DFT results

## SnIrV$_{6}$ (space group Pm$\bar{3}$)
r2SCAN meta-GGA results
colour CIELAB (L*): 84
colour CIELAB (a*): -2
colour CIELAB (b*): 2
colour CIELAB (C*): 3